Calculations on a (001) slab of leiteite zinc metaarsenite (outermost layer O, subsurface As2O) with r2SCAN+rVV10 yield an E_cleav of 23.3 meV Å⁻² and a direction-averaged surface stress (tensile positive) of -0.1 N/m.